First-principles data

* Sc₄Ti₂Si₃N₃ (C2/c): r²SCAN average partial charge on scandium by Bader partitioning 1.61 e, average partial charge on titanium by Bader partitioning 1.52 e, average partial charge on silicon by Bader partitioning -1.23 e, average partial charge on nitrogen by Bader partitioning -1.94 e
* AgAl₄ (R-3m): r²SCAN formation enthalpy -0.01 eV per atom
* TiHfCN (Pmm2): GGA-PBEsol mean density of states in a window of roughly ±0.2 eV centred on EF 0.658 states/eV per atom, average electron speed at the Fermi level 2.701 10⁵ m/s, free-carrier plasma energy averaged over all directions 3.668 eV, direction-averaged ρλ 11.64 10⁻¹⁶ Ω m²
* SmCrO₄ (I4₁22): HSE (remark: 4f levels left out) calculated minimum direct energy gap 2.28 eV
* Al₃P₂As (C2/c): PET-MAD-S 1.6 (machine-learned potential) S-wave velocity of the polycrystalline material 4.114 km s⁻¹, elastic Debye temperature θD 529.6 K
* Sc₂SnC (P6₃/mmc): r²SCAN Drude plasma frequency 4.67 eV, root-mean-square Fermi velocity 5.67 ×10⁵ m/s, bulk resistivity × electron mean free path 18.5 ×10⁻¹⁶ Ω m², min. plasma freq. 1.43 eV, largest principal value of ωp 5.63 eV, resistivity–mean free path product along the best axis 13.0 ×10⁻¹⁶ Ω m²
* AlP (110)/Si (110), lattice match 2: r2SCAN+rVV10 reversible work per unit area to separate the interface into two free surfaces 2.04 J/m2, shortest cross-interface distance d_min 2.30 Å, dipole-induced energy shift at the interface -0.35 eV
* CoS₂ (100)/GaP (100): r2SCAN+rVV10 (remark: this method failed a lab check: work of separation) work per unit area to separate the interface into two free surfaces 0.73 J/m2
* TlInF₄ (C2/c): r²SCAN hole effective mass at 8° from the c axis 1.1 m_0, b-axis hole mass mh,b 2.2 m_0, m* of holes at 8° from the normal to (100) 6.6 m_0
* La₆N₃S₄Cl (Pnma): r²SCAN average partial charge on lanthanum by Bader partitioning 1.88 e, average partial charge on nitrogen by Bader partitioning -1.70 e, average partial charge on sulfur by Bader partitioning -1.33 e, average partial charge on chlorine by Bader partitioning -0.82 e
* MoGe₂ (Pnma): HSE formation enthalpy -0.21 eV per atom
* CsNaZn₂P₂ (P4mm): PET-OMat-S (machine-learned potential) lowest optical-branch frequency at the BZ center (negative for an imaginary mode) 57.29 1/cm